{"formula": "Sr₂CuO₂I₂", "sg": "#139", "xc": "DFT-r2SCAN", "Néel temperature T_N [K]": 185, "molecular-field ordering temperature [K]": 381, "asymptotic Curie temperature [K]": -263, "spin-wave bandwidth [meV]": 433, "maximum spin wave speed c_max [km/s]": 140}
{"formula": "Pb2Mn3(HPO4)2(PO4)2", "sg": "P21/c", "xc": "r2SCAN+U", "Néel temperature T_N [K]": 5.7, "molecular-field ordering temperature [K]": 12, "asymptotic Curie temperature [K]": -10}
{"formula": "Ca₂MnPaO₆", "sg": "#14", "xc": "r2SCAN+U", "Néel temperature T_N [K]": 5.5, "molecular-field ordering temperature [K]": 8.7, "asymptotic Curie temperature [K]": -5.8, "spin-wave bandwidth [meV]": 1.5, "maximum spin wave speed c_max [km/s]": 0.78}
{"formula": "Y₆ZnIn", "sg": "#139", "xc": "DFT-r2SCAN", "Néel temperature T_N [K]": 520, "molecular-field ordering temperature [K]": 677, "asymptotic Curie temperature [K]": 222, "spin-wave bandwidth [meV]": 532, "maximum spin wave speed c_max [km/s]": 67}
{"formula": "Rb₂KCrH₆", "sg": "#225", "xc": "DFT-r2SCAN", "Néel temperature T_N [K]": 0.71, "molecular-field ordering temperature [K]": 1.8, "asymptotic Curie temperature [K]": -7.5, "spin-wave bandwidth [meV]": 0.80}
{"formula": "Zr2TiGa2", "sg": "Immm", "xc": "DFT-r2SCAN", "Néel temperature T_N [K]": 182, "molecular-field ordering temperature [K]": 268, "asymptotic Curie temperature [K]": 219, "spin-wave bandwidth [meV]": 387}
{"formula": "double perovskite Ba2MnWO6", "sg": "Fm-3m", "xc": "r2SCAN+U", "Néel temperature T_N [K]": 8.9, "molecular-field ordering temperature [K]": 16, "asymptotic Curie temperature [K]": -51, "spin-wave bandwidth [meV]": 3.4, "lab value": "Néel temperature = 7.5 K (double perovskite), Curie-Weiss temperature = -64 K (double perovskite)"}
{"formula": "Cu₂O(SeO₄)", "sg": "#15", "xc": "r2SCAN+U", "Néel temperature T_N [K]": 45, "molecular-field ordering temperature [K]": 67, "asymptotic Curie temperature [K]": -28, "spin-wave bandwidth [meV]": 45, "maximum spin wave speed c_max [km/s]": 11, "minimum spin-wave velocity [km/s]": 3.9}
{"formula": "NiTeO₄", "sg": "#74", "xc": "r2SCAN+U", "Néel temperature T_N [K]": 28, "molecular-field ordering temperature [K]": 40, "asymptotic Curie temperature [K]": -1.9, "spin-wave bandwidth [meV]": 16, "maximum spin wave speed c_max [km/s]": 3.5, "minimum spin-wave velocity [km/s]": 2.4}
{"formula": "V₂CS", "sg": "#166", "xc": "DFT-r2SCAN", "remark": "The state that began with all its spins parallel has lost its moments, and lies 20 meV per spin above this order in r2SCAN, which is far less than parallel spins do in the model. So its spins don't follow the model, and none of these values can be relied on", "Néel temperature T_N [K]": 341, "molecular-field ordering temperature [K]": 411, "spin-wave bandwidth [meV]": 365}
{"formula": "MnAlPa₂O₈", "sg": "#12", "xc": "DFT-r2SCAN", "Néel temperature T_N [K]": 6.8, "molecular-field ordering temperature [K]": 13, "asymptotic Curie temperature [K]": -14, "spin-wave bandwidth [meV]": 1.8, "maximum spin wave speed c_max [km/s]": 0.89, "minimum spin-wave velocity [km/s]": 0.26}
{"formula": "InCrWO₆", "sg": "#163", "xc": "r2SCAN+U", "Néel temperature T_N [K]": 9.5, "molecular-field ordering temperature [K]": 13, "asymptotic Curie temperature [K]": 8.3, "spin-wave bandwidth [meV]": 3.1, "maximum spin wave speed c_max [km/s]": 0.48, "minimum spin-wave velocity [km/s]": 0.28}
{"formula": "Fe₂SbI₈", "sg": "#8", "xc": "r2SCAN+U+rVV10", "Néel temperature T_N [K]": 20, "molecular-field ordering temperature [K]": 34, "asymptotic Curie temperature [K]": -56, "spin-wave bandwidth [meV]": 4.7}
{"formula": "BiMn₂SnO₆", "sg": "#1", "xc": "r2SCAN+U", "Néel temperature T_N [K]": 77, "molecular-field ordering temperature [K]": 117, "asymptotic Curie temperature [K]": 15, "spin-wave bandwidth [meV]": 22, "maximum spin wave speed c_max [km/s]": 3.6, "minimum spin-wave velocity [km/s]": 2.0}
{"formula": "C₁₀H₁₄ClMnN₅O₅", "sg": "#2", "xc": "r2SCAN+rVV10", "Néel temperature T_N [K]": 15, "molecular-field ordering temperature [K]": 79, "asymptotic Curie temperature [K]": -79, "spin-wave bandwidth [meV]": 7.8, "maximum spin wave speed c_max [km/s]": 3.9, "minimum spin-wave velocity [km/s]": 0.82}
{"formula": "HfZr₂Co₂", "sg": "#127", "xc": "DFT-r2SCAN", "Néel temperature T_N [K]": 336, "molecular-field ordering temperature [K]": 434, "asymptotic Curie temperature [K]": -23, "spin-wave bandwidth [meV]": 379, "maximum spin wave speed c_max [km/s]": 96, "minimum spin-wave velocity [km/s]": 67}